First-principles data

Task: estimate the r2SCAN+rVV10 result for C<sub>28</sub>H<sub>28</sub>CdCl<sub>2</sub>N<sub>8</sub> [P-1].
Answer: electron effective mass 3.60 m_e

Q: What does DFT (r2SCAN) give for σ-Nb<sub>2</sub>Os?
A: The formation energy is -0.3 eV/atom.

Q: What does DFT (r2SCAN) give for Mg<sub>2</sub>Hf [I4/mmm]?
A: The volume is 22 Å³/atom.

Task: estimate the r2SCAN+U+rVV10 result for CsTiI3 [C2/c].
Answer: sizes of spin moments (with spin-orbit coupling, Ti) 1.66 μB

Q: What does r2SCAN+rVV10 give for C15H9F5N2O2 [P-1]?
A: The distance to the next valence band is 0.00 eV.

Task: estimate the r2SCAN with HSE06 band edges result for S vacancy in AcSF [P4/nmm] (remark: further charges may be stable).
Answer: emission width at 300 K (hole capture at charge +1) 0.50 eV

Task: estimate the DFT (r2SCAN) result for La<sub>2</sub>PtCuGe<sub>2</sub> [P-6m2].
Answer: plasma frequency 3.04 eV, rms Fermi velocity 4.19 ×10⁵ m/s, resistivity times mean free path 26.0 ×10⁻¹⁶ Ω m², lowest plasma frequency 0.89 eV, highest plasma frequency 3.67 eV and resistivity times mean free path along best axis 18.3 ×10⁻¹⁶ Ω m²

Q: What does hybrid DFT (HSE06) give for the Zr<sub>4</sub>CuAs(1 0 1) surface [P4/mcc] (6.2 Å film)?
A: The work function is 3.5 eV.